Computed values

Sb3TeSe3 (I-43m) by r²SCAN+rVV10 => enthalpy of formation -0.15 eV/atom
ordered In0.5Al0.5O (R-3m, rhombohedral), n-type carriers by HSE06 + SOC => thermopower S with 1e+18 carriers/cm³ at 900 K 78 uV/K, thermopower S with 1e+19 carriers/cm³ at 900 K -98 uV/K, thermopower S with 1e+20 carriers/cm³ at 900 K -242 uV/K, thermopower S with 1e+21 carriers/cm³ at 900 K -108 uV/K
KHI2 (R-3m) by BEEF-vdW => mean atomic volume 47.7 Å3/atom
CoIr6Pt (C2/m) by r2SCAN => product of resistivity and electron mean free path along the least favourable axis 8.66 ×10⁻¹⁶ Ω m², spin polarisation of the current -37 %
Cs3Sr2UO6 (C2/m, monoclinic) by r²SCAN+U shifted to the HSE06 gap => refractive index n (λ → ∞) 1.88, high-frequency dielectric constant 3.54, optical constant n at 589 nm 1.92, birefringence in the long-wavelength limit 0.023, optical anisotropy Δn (589 nm) 0.020, constringence 33
KPdF6 (R-3m), -2.4% uniaxial strain along [1-100] by PBEsol => DOS near EF (about ±0.2 eV) 1.130 states/eV per atom, strain energy 1.188 meV atom⁻¹, σ (uniaxial, tension positive) -0.893 GPa
β-Al0.25Ga1.75O3/β-Al0.25In0.25Ga1.5O3 interface on a (010) β-Al0.25Ga1.75O3 substrate by a dielectric-dependent hybrid + SOC (remark: this method failed a lab check: barrier for holes) => valence band offset of β-Al0.25Ga1.75O3 with respect to β-Al0.25In0.25Ga1.5O3 -0.017 eV
Zr8Pt2AgAu (I4/mmm, tetragonal), under biaxial strain of -0.8% in the (100) plane by MACE-MPA-0 (machine-learned potential) => lowest zone-center optical phonon frequency (negative if imaginary) 47.69 cm-1
MoPO4 (Cmcm, orthorhombic) by r²SCAN+U (remark: without LO-TO splitting) => maximum zone-center phonon frequency (no LO-TO splitting) 1207 cm-1
In0.25Ga0.75N/Al0.5Ga0.5N interface on a (0001) GaN substrate by HSE06 + SOC => conduction band offset of Al0.5Ga0.5N with respect to In0.25Ga0.75N 1.23 eV, theoretical band gap of In0.25Ga0.75N 2.30 eV, theoretical band gap of Al0.5Ga0.5N 4.12 eV
P-3m1 Nd2O2Se(01-11) on F-43m AlP(110) by r²SCAN+rVV10 with HSE06 band edges (remark: 4f levels left out) => valence band offset of Nd2O2Se with respect to AlP -0.37 eV, conduction band offset of Nd2O2Se with respect to AlP 0.35 eV
Rb2PuBr4F2 (P-1, triclinic) by r²SCAN+U => mean atomic volume 31.5 Å3/atom